First-principles data

Within r2SCAN+rVV10, the 237Np Mössbauer spectrum of Na3La2NpS6 (C2/m) is found to have a Np IS vs. NpAl₂ of 22 mm/s.